First-principles data

We ran revPBE on B1 calcium sulfide and found that its unit cell volume is 191.8 Å³ and its number of atoms in the cell is 8.